DFT results

Crystal & Symmetry & Method & Result \\
\hline
CuAu-ordered GaInP$_{2}$ & P-4m2, no. 115 & DFT (PBE) & unit-cell volume 94.19 Å³; number of formula units Z 1 \\
ordered Ba$_{0.5}$Sr$_{0.5}$Hf$_{0.25}$Zr$_{0.75}$O$_{3}$ & Pm, no. 6 & DFT (r2SCAN) & conventional cell volume (40 atoms) 573.6 Å³; volume per atom 14.34 Å³ \\
YHfSb (yttrium hafnium antimonide) & P4/nmm, no. 129 & PET-MAD-S 1.6 (machine-learned potential) & cell volume (6 atoms) 150.6 Å³ \\
Ca$_{2}$TiSnO$_{6}$ (calcium titanium tin oxide) & Pmm2, no. 25 & DFT (r2SCAN) & volume of the conventional unit cell 125.2 Å³; number of formula units Z 1 \\
LiHF2 & I-4m2 & hybrid DFT (HSE06) & unit cell volume 85.44 Å³; number of atoms in the cell 8 \\
Zr$_{2}$Zn$_{2}$GaSn intermetallic & P-6m2, no. 187 & HSEsol & unit-cell volume 107.4 Å³; number of atoms in the cell 6; volume per atom 17.91 Å³ \\
CaSiN$_{2}$ & Ima2, no. 46 & r2SCANh & unit cell volume 197.3 Å³; number of atoms in the cell 16 \\
Cs2O8Sb4Zn & P-4, #81 & DFT (r2SCAN) & unit cell volume 433.9 Å³; number of formula units Z 1 \\
ordered Ge$_{0.875}$Si$_{0.125}$O$_{2}$ & Cmmm, no. 65 & hybrid DFT (HSE06) & volume of the unit cell (48 atoms) 435.8 Å³ \\
LiBH$_{4}$ & P6$_{3}$mc, no. 186 & DFT (r2SCAN) & conventional cell volume (Z = 2) 97.44 Å³; volume per atom 8.120 Å³ \\
La$_{3}$Mg$_{2}$Ni$_{4}$ intermetallic & C2/m, no. 12 & DFT (r2SCAN) & unit-cell volume (Z = 2) 382.5 Å³ \\
TiCo$_{3}$Ga$_{4}$ intermetallic & P4/mmm, no. 123 & hybrid DFT (HSE06) & unit cell volume (8 atoms) 99.71 Å³ \\